Simulation summary

r2SCAN, harmonic predicts that Y2Si (Cmcm) has a ratio of the frequencies just above and just below the lowest phonon gap in r2SCAN (1 for a gapless spectrum) of 1.19, a zero-point vibrational energy (ZPVE) from the r2SCAN meta-GGA of 29.8 meV/atom and a r2SCAN vibrational entropy at 298 K of 105.3 J/(mol K). r2SCAN, harmonic gives LuNi4P2 (P42/mnm) a ratio of the frequencies just above and just below the lowest phonon gap in r2SCAN (1 for a gapless spectrum) of 1.13, a zero-point vibrational energy (ZPVE) from the r2SCAN meta-GGA of 40.6 meV/atom and a r2SCAN vibrational entropy at 298 K of 192.5 J/(mol K). r2SCAN, harmonic predicts that IrOs2Te6 (Pnma) (element: Te) has a ratio of the frequencies just above and just below the lowest phonon gap in r2SCAN (1 for a gapless spectrum) of 1, a zero-point vibrational energy (ZPVE) from the r2SCAN meta-GGA of 27.8 meV/atom, a r2SCAN vibrational entropy at 298 K of 315.9 J/(mol K), a Te phonon band center from r2SCAN of 153 cm^-1, a mean force constant of Te (r2SCAN) of 190 N/m and a square root of the one-axis MSD of tellurium atoms at 0 K calculated with the r²SCAN functional of 0.0313 Å. r2SCAN, harmonic predicts that RhSn (P-62m) has a ratio of the frequencies just above and just below the lowest phonon gap in r2SCAN (1 for a gapless spectrum) of 1, a zero-point vibrational energy (ZPVE) from the r2SCAN meta-GGA of 27.2 meV/atom and a r2SCAN vibrational entropy at 298 K of 72.8 J/(mol K). r2SCAN, harmonic gives CaNiRuGe2 (I-4m2) a ratio of the frequencies just above and just below the lowest phonon gap in r2SCAN (1 for a gapless spectrum) of 1.04, a zero-point vibrational energy (ZPVE) from the r2SCAN meta-GGA of 34.4 meV/atom and a r2SCAN vibrational entropy at 298 K of 152.5 J/(mol K). r2SCAN, harmonic gives CaMnB4 (Pbam) a ratio of the frequencies just above and just below the lowest phonon gap in r2SCAN (1 for a gapless spectrum) of 1.04, a zero-point vibrational energy (ZPVE) from the r2SCAN meta-GGA of 92.2 meV/atom and a r2SCAN vibrational entropy at 298 K of 68.4 J/(mol K). r2SCAN, harmonic gives Ca2BiScO6 (P21/c) a ratio of the frequencies just above and just below the lowest phonon gap in r2SCAN (1 for a gapless spectrum) of 1.04, a zero-point vibrational energy (ZPVE) from the r2SCAN meta-GGA of 59.4 meV/atom and a r2SCAN vibrational entropy at 298 K of 206 J/(mol K). r2SCAN, harmonic predicts that Be3Zn3P4 (Pm) has a ratio of the frequencies just above and just below the lowest phonon gap in r2SCAN (1 for a gapless spectrum) of 1, a zero-point vibrational energy (ZPVE) from the r2SCAN meta-GGA of 50.2 meV/atom and a r2SCAN vibrational entropy at 298 K of 255 J/(mol K). r2SCAN, harmonic predicts that Lu3ScO6 (R-3) has a ratio of the frequencies just above and just below the lowest phonon gap in r2SCAN (1 for a gapless spectrum) of 1.21, a zero-point vibrational energy (ZPVE) from the r2SCAN meta-GGA of 61.3 meV/atom and a r2SCAN vibrational entropy at 298 K of 206 J/(mol K). r2SCAN, harmonic predicts that lutetium oxysulfate (Lu2O2(SO4)) (C2/c) has a ratio of the frequencies just above and just below the lowest phonon gap in r2SCAN (1 for a gapless spectrum) of 1.14, a zero-point vibrational energy (ZPVE) from the r2SCAN meta-GGA of 82.0 meV/atom and a r2SCAN vibrational entropy at 298 K of 171.0 J/(mol K). r2SCAN, harmonic gives Ti8C2N3 (R-3m) (element: Ti) a ratio of the frequencies just above and just below the lowest phonon gap in r2SCAN (1 for a gapless spectrum) of 1.27, a zero-point vibrational energy (ZPVE) from the r2SCAN meta-GGA of 72.0 meV/atom, a r2SCAN vibrational entropy at 298 K of 205 J/(mol K), a Ti phonon band center from r2SCAN of 278 cm^-1, a mean force constant of Ti (r2SCAN) of 242 N/m and a square root of the one-axis MSD of titanium atoms at 0 K calculated with the r²SCAN functional of 0.0379 Å. r2SCAN+rVV10, harmonic gives cadmium chloride hydroxide (Cd(OH)Cl) (P63mc) a ratio of the frequencies just above and just below the lowest phonon gap in r2SCAN (1 for a gapless spectrum) of 1.25, a zero-point vibrational energy (ZPVE) from the r2SCAN meta-GGA of 108.1 meV/atom and a r2SCAN vibrational entropy at 298 K of 101.6 J/(mol K). Experiment gives it a standard entropy of 21 cal/(mol K) (298 K).